rhombohedral SnGeO$_3$ (space group No. 148)
functional: G0W0 with the Bethe-Salpeter equation (from r²SCAN)
G0W0-BSE energy of the first direct exciton: 4.17 eV
calculated exciton binding energy included in the optical gap: 0.51 eV

BaAl4S7 (space group Pmn21)
functional: G0W0 with the Bethe-Salpeter equation (from r²SCAN)
G0W0-BSE energy of the first direct exciton: 4.85 eV
calculated exciton binding energy included in the optical gap: 0.41 eV